{"compound": "MnTa2Te4", "space_group": "C2/m", "method": "DFT (r2SCAN)", "states at the Fermi level [per eV per atom]": 0.30}